Task: estimate the PBE result for La2O2(SO4) [I-42m].
Answer: volume of the conventional unit cell (Z = 2) 272.3 Å³

Task: estimate the PBE+D3 result for monoclinic InSe (remark: doubtful: it relaxed to a cell whose proportions differ from the given one's by over 8%).
Answer: conventional cell volume (8 atoms) 221.5 Å³

Task: estimate the PET-OMat-S (machine-learned potential) result for trigonal Cd$_3$S$_2$Se [P$\bar{3}$m1].
Answer: volume of the conventional unit cell 130.7 Å³ and number of atoms in the cell 6

Task: estimate the r2SCAN+rVV10 result for MgHg4O5 [P3m1].
Answer: unit cell volume 316.4 Å³, number of formula units Z 2 and volume per atom 15.82 Å³

Q: What does r²SCAN give for cubic SrCaHf$_2$O$_6$ [Fm$\bar{3}$m]?
A: The cell volume is 551.5 Å³, the number of formula units Z is 4 and the volume per atom is 13.79 Å³.

Q: What does rVV10 give for hexagonal graphite (C)?
A: The unit cell volume (4 atoms) is 35.44 Å³.

Q: What does r²SCAN give for orthorhombic U$_2$MnSi$_3$ [Pmm2]?
A: The volume of the unit cell (6 atoms) is 112.9 Å³.

Q: What does WC give for monoclinic NaHgSe [C2/m]?
A: The cell volume V is 328.4 Å³, the number of atoms in the cell is 12 and the volume per atom is 27.37 Å³.

Task: estimate the PBEsol result for tetragonal V$_5$MoC$_4$ [P4/m].
Answer: unit cell volume (Z = 1) 93.84 Å³ and volume per atom 9.384 Å³

Task: estimate the r²SCAN result for KTeO3 [Fm-3m].
Answer: cell volume (40 atoms) 542.8 Å³

Q: What does r²SCAN give for SrSc2Mg9 [R-3m]?
A: The volume of the conventional unit cell (hexagonal axes, Z = 3) is 914.8 Å³ and the volume per atom is 25.41 Å³.

Q: What does PBE give for hexagonal BaSrZr$_2$Te$_6$ [P$\bar{6}$m2]?
A: The conventional cell volume (10 atoms) is 343.1 Å³.

Q: What does MACE-MPA-0 (machine-learned potential) give for Ba2SrPBi [P4/mmm]?
A: The unit cell volume is 201.8 Å³ and the number of atoms in the cell is 5.

Q: What does r2SCAN0 give for cubic TaC?
A: The volume of the unit cell (8 atoms) is 87.68 Å³.

Task: estimate the MACE-MPA-0 (machine-learned potential) result for tetragonal PdSi [P4/nmm].
Answer: unit cell volume 56.42 Å³ and number of atoms in the cell 4

Task: estimate the r²SCAN result for monoclinic Ge$_5$Se$_6$ [C2/m].
Answer: unit cell volume (Z = 2) 501.6 Å³